[r²SCAN] Mo5Ru (C2/m): ⟨dNN⟩ (Ru site, 12-fold coordination) = 2.744 Å